DFT results

Sn<sub>2</sub>Ni<sub>4</sub>CaSr (P-6m2, #187) was studied in r2SCAN, where its distance to the convex hull equals 65 meV/atom, its atomisation energy per atom equals 3.95 eV/atom, its N(E<sub>F</sub>) equals 0.57 per eV per atom, its unenhanced Sommerfeld coefficient γ equals 10.72 mJ/(mol K²), its mass per unit volume equals 6.03 g/cm^3 and its formation enthalpy with spin-orbit coupling equals -0.325 eV/atom.

Within r²SCAN+rVV10, CaHBr (P4/nmm) is found to have a heat capacity at constant volume (50 K) of 18.3 J/(mol K), a heat capacity at constant volume (100 K) of 35.7 J/(mol K), a heat capacity at constant volume (200 K) of 46.8 J/(mol K), a heat capacity at constant volume (298 K) of 53.4 J/(mol K), a heat capacity at constant volume (600 K) of 65.7 J/(mol K) and a heat capacity at constant volume (1000 K) of 71.1 J/(mol K).

ScLu<sub>3</sub>O<sub>6</sub> (R-3, #148) was studied in r2SCAN, where its heat capacity at constant volume (50 K) equals 32 J/(mol K), its heat capacity at constant volume (100 K) equals 81 J/(mol K), its heat capacity at constant volume (200 K) equals 159 J/(mol K), its heat capacity at constant volume (298 K) equals 198 J/(mol K), its heat capacity at constant volume (600 K) equals 234 J/(mol K) and its heat capacity at constant volume (1000 K) equals 244 J/(mol K).

Mn<sub>8</sub>CrZr<sub>3</sub> (P1, #1) was studied in r2SCAN, where its distance to the convex hull equals 81 meV/atom, its atomisation energy per atom equals 3.91 eV/atom, its N(E<sub>F</sub>) equals 0.68 per eV per atom, its unenhanced Sommerfeld coefficient γ equals 19.1 mJ/(mol K²) and its mass per unit volume equals 6.55 g/cm^3.

Within r²SCAN+U, pyrochlore Mn<sub>2</sub>Tm<sub>2</sub>O<sub>7</sub> is found to have a heat capacity at constant volume (50 K) of 29 J/(mol K), a heat capacity at constant volume (100 K) of 73 J/(mol K), a heat capacity at constant volume (200 K) of 155 J/(mol K), a heat capacity at constant volume (298 K) of 204 J/(mol K), a heat capacity at constant volume (600 K) of 252 J/(mol K) and a heat capacity at constant volume (1000 K) of 266 J/(mol K).

4H-AlN (P6<sub>3</sub>mc, #186) was studied in r²SCAN, quasi-harmonic to first order, at constant pressure, with the electrons' part, if any, where its heat capacity at constant pressure at 300 K (r2SCAN) equals 30.0 J/(mol K). Experiment gives AlN (wurtzite, P63mc) a heat capacity of 30.1 J/(mol K) (298 K).

Within r2SCAN, ZnNi<sub>3</sub>La<sub>2</sub>P<sub>4</sub> (P-4m2, #115) is found to have a distance to the convex hull of 45 meV/atom, an atomisation energy per atom of 4.68 eV/atom, a N(E<sub>F</sub>) of 0.33 per eV per atom, an unenhanced Sommerfeld coefficient γ of 7.7 mJ/(mol K²) and a mass per unit volume of 6.67 g/cm^3.

La<sub>6</sub>P<sub>3</sub>OS<sub>2</sub> (C2/m, #12) was studied in r²SCAN+rVV10, where its distance to the convex hull equals 80 meV/atom, its atomisation energy per atom equals 5.97 eV/atom, its N(E<sub>F</sub>) equals 0.35 per eV per atom, its unenhanced Sommerfeld coefficient γ equals 10.0 mJ/(mol K²) and its mass per unit volume equals 5.58 g/cm^3.

Pd7BiAs2 (I4/mmm) was studied in r2SCAN, where its distance to the convex hull equals 21 meV/atom, its atomisation energy per atom equals 4.01 eV/atom, its N(E<sub>F</sub>) equals 0.51 per eV per atom, its unenhanced Sommerfeld coefficient γ equals 12.1 mJ/(mol K²), its mass per unit volume equals 10.78 g/cm^3 and its formation enthalpy with spin-orbit coupling equals -0.308 eV/atom.

Within PBEsol, HfGe (Fm-3m) is found to have an average linear thermal expansion coefficient at 300 K of 8.207 ppm/°C, a Grüneisen coefficient at a temperature of 300 K of 1.525, a constant-pressure heat capacity at 300 K of 48.10 J/(mol K) and a 298.15 K entropy of 68.62 J/(mol K).

Within PBEsol+DMFT, Ga<sub>2</sub>Ti<sub>6</sub>N (I4/mmm, #139) is found to have a Sommerfeld constant of 38.025 mJ/(mol K²).

Within r2SCAN, AlAuMgCa (Amm2, #38) is found to have a distance to the convex hull of 15 meV/atom, an atomisation energy per atom of 3.27 eV/atom, a N(E<sub>F</sub>) of 0.35 per eV per atom, an unenhanced Sommerfeld coefficient γ of 3.28 mJ/(mol K²), a mass per unit volume of 5.47 g/cm^3 and a formation enthalpy with spin-orbit coupling of -0.594 eV/atom.